DFT results

[r2SCAN with HSE06 band edges] WMg3O6 [#148], N_O, 18f position, fractional coordinates 0.02, 0.19, 0.89, synthesis conditions most favouring the defect (remark: further charges may be stable): E_form at the VBM (q = +3) = -1.46 eV, E_form at the VBM (q = +2) = -0.66 eV, E_form at the VBM (q = +1) = 1.13 eV, E_form at the VBM (q = 0) = 3.07 eV, E_form at the VBM (q = -1) = 4.83 eV
[r2SCAN with HSE06 band edges] Y3CuGeSe7 [P63], Cu vacancy, in the growth that favours it most: E_form at the VBM (q = +1) = 1.11 eV, E_form at the VBM (q = 0) = 1.20 eV, E_form at the VBM (q = -1) = 1.44 eV
[r2SCAN with HSE06 band edges] HoAsO4 [I41/amd], Cl on O's site, in the growth that favours it most: E_form at the VBM (q = +1) = -0.74 eV, E_form at the VBM (q = 0) = 3.05 eV, E_form at the VBM (q = -1) = 6.41 eV
[r2SCAN+rVV10 with HSE06 band edges] ZrCu2Te3 [#12], Mg_Cu, 4i site at (0.05, 0, 0.15), under the growth conditions most favorable for the defect: E_form at the VBM (q = +1) = 0.88 eV, E_form at the VBM (q = 0) = 1.12 eV